{"formula": "CeGaSbO6", "sg": "P312", "xc": "DFT (r2SCAN)", "r2SCAN-BTE κl ∥ a at 300 K [W/(m K)]": 10.56, "b-axis lattice thermal conductivity at 300 K from the Boltzmann transport equation with r2SCAN [W/(m K)]": 10.56, "κL,c(300 K) from DFT (r2SCAN) + phonon BTE [W/(m K)]": 9.58, "MFP below which phonons contribute 50% of κ_lat at 300 K (r²SCAN, BTE) [nm]": 49.1, "lattice contribution to the thermal conductivity at 300 K (directional average, single isotope per element, r2SCAN + BTE) [W/(m K)]": 10.26, "τ_4ph⁻¹/τ_tot⁻¹ for heat-carrying modes (r2SCAN-BTE, T = 300 K) [%]": 2.6}
{"formula": "Ag1 La1 O2", "sg": "R-3m", "xc": "DFT (r2SCAN)", "r2SCAN-BTE κl ∥ a at 300 K [W/(m K)]": 7.70, "b-axis lattice thermal conductivity at 300 K from the Boltzmann transport equation with r2SCAN [W/(m K)]": 7.70, "κL,c(300 K) from DFT (r2SCAN) + phonon BTE [W/(m K)]": 9.24, "MFP below which phonons contribute 50% of κ_lat at 300 K (r²SCAN, BTE) [nm]": 33.2, "lattice contribution to the thermal conductivity at 300 K (directional average, single isotope per element, r2SCAN + BTE) [W/(m K)]": 8.25, "τ_4ph⁻¹/τ_tot⁻¹ for heat-carrying modes (r2SCAN-BTE, T = 300 K) [%]": 14.8}
{"formula": "lead sesquioxide", "sg": "P21/c", "xc": "DFT (r2SCAN)", "r2SCAN-BTE κl ∥ a at 300 K [W/(m K)]": 1.79, "b-axis lattice thermal conductivity at 300 K from the Boltzmann transport equation with r2SCAN [W/(m K)]": 2.14, "κL,c(300 K) from DFT (r2SCAN) + phonon BTE [W/(m K)]": 2.06, "MFP below which phonons contribute 50% of κ_lat at 300 K (r²SCAN, BTE) [nm]": 17.4, "lattice contribution to the thermal conductivity at 300 K (directional average, single isotope per element, r2SCAN + BTE) [W/(m K)]": 1.99, "τ_4ph⁻¹/τ_tot⁻¹ for heat-carrying modes (r2SCAN-BTE, T = 300 K) [%]": 8.5}
{"formula": "hafnium germanate", "sg": "I41/a", "xc": "DFT (r2SCAN)", "r2SCAN-BTE κl ∥ a at 300 K [W/(m K)]": 13.82, "b-axis lattice thermal conductivity at 300 K from the Boltzmann transport equation with r2SCAN [W/(m K)]": 13.82, "κL,c(300 K) from DFT (r2SCAN) + phonon BTE [W/(m K)]": 9.72, "MFP below which phonons contribute 50% of κ_lat at 300 K (r²SCAN, BTE) [nm]": 56.9, "lattice contribution to the thermal conductivity at 300 K (directional average, single isotope per element, r2SCAN + BTE) [W/(m K)]": 12.58, "τ_4ph⁻¹/τ_tot⁻¹ for heat-carrying modes (r2SCAN-BTE, T = 300 K) [%]": 2.0}
{"formula": "chalcopyrite lithium aluminum telluride", "xc": "DFT (r2SCAN)", "r2SCAN-BTE κl ∥ a at 300 K [W/(m K)]": 6.38, "b-axis lattice thermal conductivity at 300 K from the Boltzmann transport equation with r2SCAN [W/(m K)]": 6.38, "κL,c(300 K) from DFT (r2SCAN) + phonon BTE [W/(m K)]": 8.62, "MFP below which phonons contribute 50% of κ_lat at 300 K (r²SCAN, BTE) [nm]": 113.7, "lattice contribution to the thermal conductivity at 300 K (directional average, single isotope per element, r2SCAN + BTE) [W/(m K)]": 7.44, "τ_4ph⁻¹/τ_tot⁻¹ for heat-carrying modes (r2SCAN-BTE, T = 300 K) [%]": 14.0}